{"compound": "Sc3In5", "space_group": "Cmmm", "system": "(221) surface", "method": "RPBE", "N adsorption energy (RPBE) [eV]": -1.56}
{"compound": "FePSc", "space_group": "P-62m, No. 189", "system": "(11-21) facet", "method": "RPBE", "N adsorption energy (RPBE) [eV]": -1.26}